Calculated properties

AlIn4PSb4 (space group R3m) / vdW-DF-cx / volume of the unit cell (hexagonal axes, 30 atoms) 972.9 Å³
La2SiO5 (space group I41/amd) / r2SCAN / volume of the conventional unit cell (32 atoms) 547.3 Å³
ZrMo3Co3NiSi4 (space group P1) / r2SCAN / volume of the unit cell 150.6 Å³ / number of atoms in the cell 12
FeGaO2(OH)2 (space group Pm) / r²SCAN+rVV10 / conventional cell volume (8 atoms) 64.32 Å³
AlLiPBr (space group R3m) / PBEsol / unit cell volume (hexagonal axes, 12 atoms) 291.7 Å³
Cs2NdInCl6 (space group P21/c) / r²SCAN+rVV10 / unit-cell volume (20 atoms) 709.2 Å³
MnP-type RhSb / r2SCAN / unit cell volume 149.0 Å³ / number of atoms in the cell 8
Mg4TeS3 (space group Cm) / PBEsol / unit cell volume 398.4 Å³ / number of formula units Z 2
Sr2RhIrO6 (space group C2/m) / r2SCAN / unit-cell volume (20 atoms) 244.4 Å³ / volume per atom 12.22 Å³
Cu2V2Ti3Ta (space group Pmm2) / r²SCAN+D3(BJ) / volume of the conventional unit cell (Z = 1) 114.5 Å³
ZrGeTe3 (space group Pnma) / r²SCAN+D4 / unit cell volume (20 atoms) 646.8 Å³
Ag6SbF12 (space group R-3) / r2SCAN / cell volume V (hexagonal axes) 901.2 Å³ / number of formula units Z 3 / volume per atom 15.81 Å³
WNbCN (space group Cm) / LDA / volume of the unit cell (Z = 2) 82.62 Å³ / volume per atom 10.33 Å³
zinc blende AlP (space group F-43m) / RPBE / unit-cell volume (8 atoms) 169.9 Å³
beta-ThAs2 / r2SCAN / cell volume V 145.3 Å³ / number of atoms in the cell 6
AlRbSiTe4 (space group Ama2) / r²SCAN+rVV10 / unit cell volume 1039 Å³ / number of atoms in the cell 28 / volume per atom 37.12 Å³